We ran r²SCAN+rVV10 with HSE06 band edges on an interstitial H atom (H_i) in magnesium antimonide in P-3m1 (under the most favorable growth conditions for the defect) and found that its formation energy at the VBM for charge state +1 is 1.59 eV and its formation energy at the VBM for charge state -1 is 1.93 eV.